Simulation summary

Compound; Symmetry; Theory; E_form [eV per atom]
Ba2GdInSe5; Cmc21, no. 36; DFT-PBE; -1.65
Ba2Mn2O5; Imma, no. 74; r2SCAN+U; -2.48
Ca2LaBiO6; R-3, no. 148; SevenNet-l3i5 (machine-learned potential); -2.38
Mg2AsH; R-3m, no. 166; DFT (LDA); -0.28